## monoclinic As₆Ca₃Ce₂Th [C2/m, #12]
r2SCAN+rVV10 results
theoretical lowest direct bandgap including spin-orbit interaction: 0.65 eV